cubic Pt₂B (platinum boride) (No. 225)
functional: PBEsol
unit-cell volume (Z = 4): 153.0 Å³

orthorhombic In₂GaBSb₃P (No. 25)
functional: HSE06
volume of the unit cell (8 atoms): 211.2 Å³